## CaMg5As4 (P-3m1), (10-10) surface, ending in half a plane of Mg2As2 over half a plane of Mg2As2 and CaMg
r²SCAN results
outward relaxation of surface Mg atoms relative to the slab center: -0.43 Å
outward relaxation of surface As atoms relative to the slab center: -0.34 Å

## CaAl2SiO6 (C2, No. 5)
r²SCAN results
remark: signs depend on the cell's orientation
electronic contribution to the Pockels coefficient r22: 0.22 pm/V
electronic contribution to the Pockels coefficient r43: -0.15 pm/V
electronic contribution to the Pockels coefficient r32: -0.15 pm/V
electronic contribution to the Pockels coefficient r63: -0.01 pm/V
electronic contribution to the Pockels coefficient r12: -0.01 pm/V
electronic contribution to the Pockels coefficient r41: -0.01 pm/V

## pyrochlore Y2Ge2O7 (Fd-3m), Ge vacancy
r2SCAN with HSE06 band edges results
(3-/4-) level relative to the valence band maximum: 2.67 eV
(3-/4-) level's depth below the conduction band minimum: 2.52 eV

## YSc3O6 (P21/m)
r²SCAN results
hole polaron coupling constant α: 2.8
electron Fröhlich coupling constant: 2.3

## Sc6TiS8 (Fm-3m, No. 225)
r²SCAN results
mean atomic volume: 18 Å^3/atom

## α-zinc phosphate (C2/c, No. 15)
r2SCAN shifted to the HSE06 gap results
refractive index at 589 nm at 28° to the c axis: 1.62
refractive index at 589 nm for light polarized at 43° to a: 1.63
real part of the refractive index for E ∥ b at 589 nm: 1.64

## LaPdGa2Si (I4mm)
rev-vdW-DF2 results
formation enthalpy: -0.7 eV atom⁻¹

## monoclinic hafnium oxide (P21/c, No. 14), Si–S defect pair (Si_Hf–S_O)
PBE0 results
remark: the host may rearrange around S_O–Si_Hf(+8); S_O–Si_Hf(+8) may not be converged; S_O–Si_Hf(+4) has rearranged away from the named sites; a level of S_O–Si_Hf may be missing
(8+/4+) level relative to the valence band maximum: 1.05 eV